DFT results

compound; symmetry; system; functional; remark; result
SiSSe; Ima2; +2% biaxial strain in the (010) plane, other dimensions held; HSE06+BSE; -; "Eb (lowest direct exciton) 1.170 eV; BSE refractive index at 589 nm 2.220"
bixbyite diindium trioxide; Ia-3; (Zn_In + Ti_In) complex; DFT-r2SCAN; "the host may rearrange around Ti_In–Zn_In(+2); the host may rearrange around Zn_In(+1)"; pair binding energy (positive means attraction) for Ti_In (q = +1) + Zn_In (q = +1) ⇌ (Ti_In–Zn_In) (q = +2) -0.17 eV
Ni2Si3; P63/mmc; V_Ni (q = 0), Si-rich case, periodic cell with 40 atoms; rSCAN; doubtful: it includes the strain energy of another functional's geometry; defect formation energy 1.35 eV
RbKSnSeS2; P-1; -; r2SCAN+rVV10; -; "elastic constant C11 36.8 GPa; elastic constant C12 8.1 GPa; elastic constant C13 5.7 GPa; elastic constant C22 35.2 GPa; elastic constant C23 17.8 GPa; elastic constant C33 31.3 GPa"
Cd3SnBr8; R-3m; -; r2SCAN+rVV10; -; formation enthalpy -0.97 eV atom⁻¹
La2InTe (212) surface; P4/mmm; -; r2SCAN+rVV10; -; surface energy σ 0.76 J m⁻²
Sc13N15; P4/nmm; -; DFT-r2SCAN; -; calculated smallest direct gap 0.33 eV
La4RuRh; C2/c; -; DFT-r2SCAN; -; "reflectivity for light of wavelength 450 nm 48 %; reflectivity for light of wavelength 550 nm 49 %; reflectivity for light of wavelength 633 nm 51 %; reflectivity for light of wavelength 650 nm 53 %"
RbAl(NH2)4; P4/n; -; r2SCAN and r2SCAN+rVV10; -; ε(0) 6.9
Ca3MgPt8; R3m; -; DFT-r2SCAN; -; "orbital-resolved DOS at EF for Ca 3d (eV⁻¹ per Ca atom) 0.28; orbital-resolved DOS at EF for Pt 5d (eV⁻¹ per Pt atom) 0.55"
Hf2WNi; P4/mmm; -; DFT-HSE06; -; lowest zone-center optical phonon frequency (negative if imaginary) 83.57 1/cm
V6WSi; Pm-3; -; DFT (LDA); -; density of states N(E) averaged over approximately EF ± 0.2 eV 0.846 states/eV per atom